Compound, Symmetry, Method, Remark, Result
Ga4HgSb4Te, "R3m, #160", r2SCAN + spin-orbit coupling, "The undoped crystal's own electrons and holes change the coefficient by 10 μV/K or more up to 10¹⁸ per cm³ at 300 K, up to 10¹⁹ at 600 K and up to 10¹⁹ at 900 K, and the second set's often at heavier doping and lower temperature too. Those values, of which some even have their sign reversed, hang on the gap, and on giving electrons and holes the same relaxation time. r2SCAN can close a real gap. HSE06 gives these bands a gap of 0.34 eV", 300 K conductivity-to-relaxation-time ratio (undoped) 0.25 ×10¹⁸ per Ω m s; 600 K conductivity-to-relaxation-time ratio (undoped) 0.74 ×10¹⁸ per Ω m s; 900 K conductivity-to-relaxation-time ratio (undoped) 1.8 ×10¹⁸ per Ω m s
Pd2Ni2TiHf2As4, "Pm, #6", HSE06 + spin-orbit coupling, -, 300 K conductivity-to-relaxation-time ratio (undoped) 15 ×10¹⁸ per Ω m s; 600 K conductivity-to-relaxation-time ratio (undoped) 18 ×10¹⁸ per Ω m s; 900 K conductivity-to-relaxation-time ratio (undoped) 22 ×10¹⁸ per Ω m s
Ga3AsTe2Se, Cm, HSE06 + spin-orbit coupling, -, intrinsic conductivity normalised by the scattering time τ along the axis of highest σ at 900 K 0.0022 ×10¹⁸ per Ω m s; second-largest principal value of intrinsic σ/τ at 900 K 0.0020 ×10¹⁸ per Ω m s; undoped σ/τ along the least conducting axis at 900 K 0.0012 ×10¹⁸ per Ω m s
D022 Al3Ta, "I4/mmm, #139", HSE06 + spin-orbit coupling, -, undoped electrical conductivity over relaxation time along the a axis at 300 K 59 ×10¹⁸ per Ω m s; undoped electrical conductivity over relaxation time along the a axis at 600 K 64 ×10¹⁸ per Ω m s; undoped electrical conductivity over relaxation time along the a axis at 900 K 69 ×10¹⁸ per Ω m s; ratio of c-axis electrical conductivity to relaxation time at 300 K without doping 35 ×10¹⁸ per Ω m s; ratio of c-axis electrical conductivity to relaxation time at 600 K without doping 46 ×10¹⁸ per Ω m s; ratio of c-axis electrical conductivity to relaxation time at 900 K without doping 58 ×10¹⁸ per Ω m s
BeSnSb2, I-42d, HSE06 + spin-orbit coupling, -, 300 K conductivity-to-relaxation-time ratio (undoped) 0.00083 ×10¹⁸ per Ω m s; 600 K conductivity-to-relaxation-time ratio (undoped) 0.097 ×10¹⁸ per Ω m s; 900 K conductivity-to-relaxation-time ratio (undoped) 0.63 ×10¹⁸ per Ω m s
Cu3PSe3S, "Cm, #8", HSE06 + spin-orbit coupling, -, 600 K conductivity-to-relaxation-time ratio (undoped) 9.6e-05 ×10¹⁸ per Ω m s; 900 K conductivity-to-relaxation-time ratio (undoped) 0.0074 ×10¹⁸ per Ω m s
CuSrSb, "P63/mmc, #194", r2SCAN + spin-orbit coupling, "The undoped crystal's own electrons and holes change the coefficient by 10 μV/K or more up to 10¹⁹ per cm³ at 300 K, up to 10¹⁹ at 600 K and up to 10²⁰ at 900 K, and the second set's often at heavier doping and lower temperature too. Those values hang on the overlap, and on giving electrons and holes the same relaxation time. r2SCAN can close a real gap. HSE06 gives these bands a gap of 0.23 eV", undoped electrical conductivity over relaxation time along the a axis at 300 K 4.0 ×10¹⁸ per Ω m s; undoped electrical conductivity over relaxation time along the a axis at 600 K 8.3 ×10¹⁸ per Ω m s; undoped electrical conductivity over relaxation time along the a axis at 900 K 14 ×10¹⁸ per Ω m s; ratio of c-axis electrical conductivity to relaxation time at 300 K without doping 0.91 ×10¹⁸ per Ω m s; ratio of c-axis electrical conductivity to relaxation time at 600 K without doping 2.0 ×10¹⁸ per Ω m s; ratio of c-axis electrical conductivity to relaxation time at 900 K without doping 3.5 ×10¹⁸ per Ω m s
La5GaSe8, I-4, r2SCAN + spin-orbit coupling, -, 900 K conductivity-to-relaxation-time ratio (undoped) 0.0015 ×10¹⁸ per Ω m s
AlSmGe, "I41md, #109", r2SCAN + spin-orbit coupling, "The undoped crystal's own electrons and holes change the coefficient by 10 μV/K or more up to 10²⁰ per cm³ at 300 K, up to 10²⁰ at 600 K and up to 10²¹ at 900 K, and the second set's often at heavier doping and lower temperature too. Those values, of which some even have their sign reversed, hang on the overlap, and on giving electrons and holes the same relaxation time. r2SCAN can close a real gap. In the DFT code and without spin-orbit coupling, HSE06 gives these bands no gap", undoped electrical conductivity over relaxation time along the a axis at 300 K 30 ×10¹⁸ per Ω m s; undoped electrical conductivity over relaxation time along the a axis at 600 K 44 ×10¹⁸ per Ω m s; undoped electrical conductivity over relaxation time along the a axis at 900 K 64 ×10¹⁸ per Ω m s; ratio of c-axis electrical conductivity to relaxation time at 300 K without doping 14 ×10¹⁸ per Ω m s; ratio of c-axis electrical conductivity to relaxation time at 600 K without doping 23 ×10¹⁸ per Ω m s; ratio of c-axis electrical conductivity to relaxation time at 900 K without doping 38 ×10¹⁸ per Ω m s
CuYO3, "Pbcm, #57", r2SCAN + spin-orbit coupling, "The undoped crystal's own electrons and holes change the coefficient by 10 μV/K or more up to 10¹⁸ per cm³ at 900 K, and the second set's often at heavier doping and lower temperature too. Those values hang on the gap, and on giving electrons and holes the same relaxation time. r2SCAN usually makes a gap too narrow", 900 K conductivity-to-relaxation-time ratio (undoped) 0.0053 ×10¹⁸ per Ω m s
anti-Ruddlesden–Popper Bi2Ca4O, -, r2SCAN + spin-orbit coupling, "The undoped crystal's own electrons and holes change the coefficient by 10 μV/K or more up to 10¹⁸ per cm³ at 900 K, and the second set's often at heavier doping and lower temperature too. Those values hang on the gap, and on giving electrons and holes the same relaxation time. r2SCAN usually makes a gap too narrow. HSE06 gives these bands a gap of 0.87 eV", 300 K conductivity-to-relaxation-time ratio (undoped) 3.2e-06 ×10¹⁸ per Ω m s; 600 K conductivity-to-relaxation-time ratio (undoped) 0.0054 ×10¹⁸ per Ω m s; 900 K conductivity-to-relaxation-time ratio (undoped) 0.082 ×10¹⁸ per Ω m s
Mo3Te2Se2S2, "P3m1, #156", r2SCAN + spin-orbit coupling, "The undoped crystal's own electrons and holes change the coefficient by 10 μV/K or more up to 10²⁰ per cm³ at 300 K, up to 10²¹ at 600 K and up to 10²¹ at 900 K, and the second set's often at heavier doping and lower temperature too. Those values hang on the overlap, and on giving electrons and holes the same relaxation time. r2SCAN can close a real gap. HSE06 gives these bands no gap", 300 K conductivity-to-relaxation-time ratio (undoped) 7.2 ×10¹⁸ per Ω m s; 600 K conductivity-to-relaxation-time ratio (undoped) 9.9 ×10¹⁸ per Ω m s; 900 K conductivity-to-relaxation-time ratio (undoped) 12 ×10¹⁸ per Ω m s
Na2PdH2, I4/mmm, r2SCAN + spin-orbit coupling, "The undoped crystal's own electrons and holes change the coefficient by 10 μV/K or more up to 10²⁰ per cm³ at 300 K, up to 10²¹ at 600 K and up to 10²¹ at 900 K, and the second set's often at heavier doping and lower temperature too. Those values, of which some even have their sign reversed, hang on the overlap, and on giving electrons and holes the same relaxation time. r2SCAN can close a real gap. HSE06 gives these bands no gap", 300 K conductivity-to-relaxation-time ratio (undoped) 62 ×10¹⁸ per Ω m s; 600 K conductivity-to-relaxation-time ratio (undoped) 63 ×10¹⁸ per Ω m s; 900 K conductivity-to-relaxation-time ratio (undoped) 67 ×10¹⁸ per Ω m s
ordered Ba0.2Sr0.8Te, "I4/mmm, #139", r2SCAN + spin-orbit coupling, -, 900 K conductivity-to-relaxation-time ratio (undoped) 0.00013 ×10¹⁸ per Ω m s
KAuTe, P63/mmc, r2SCAN + spin-orbit coupling, "The undoped crystal's own electrons and holes change the coefficient by 10 μV/K or more up to 10²⁰ per cm³ at 300 K, up to 10²⁰ at 600 K and up to 10²⁰ at 900 K, and the second set's often at heavier doping and lower temperature too. Those values, of which some even have their sign reversed, hang on the overlap, and on giving electrons and holes the same relaxation time. r2SCAN can close a real gap", undoped electrical conductivity over relaxation time along the a axis at 300 K 8.6 ×10¹⁸ per Ω m s; undoped electrical conductivity over relaxation time along the a axis at 600 K 15 ×10¹⁸ per Ω m s; undoped electrical conductivity over relaxation time along the a axis at 900 K 21 ×10¹⁸ per Ω m s; ratio of c-axis electrical conductivity to relaxation time at 300 K without doping 0.15 ×10¹⁸ per Ω m s; ratio of c-axis electrical conductivity to relaxation time at 900 K without doping 0.21 ×10¹⁸ per Ω m s
3R-Lu2CCl2, -, r2SCAN + spin-orbit coupling, "The undoped crystal's own electrons and holes change the coefficient by 10 μV/K or more up to 10¹⁹ per cm³ at 900 K, and the second set's often at heavier doping and lower temperature too. Those values hang on the gap, and on giving electrons and holes the same relaxation time. r2SCAN usually makes a gap too narrow. HSE06 gives these bands a gap of 1.68 eV", undoped electrical conductivity over relaxation time along the a axis at 600 K 0.00053 ×10¹⁸ per Ω m s; undoped electrical conductivity over relaxation time along the a axis at 900 K 0.040 ×10¹⁸ per Ω m s; ratio of c-axis electrical conductivity to relaxation time at 600 K without doping 3.1e-06 ×10¹⁸ per Ω m s; ratio of c-axis electrical conductivity to relaxation time at 900 K without doping 0.00017 ×10¹⁸ per Ω m s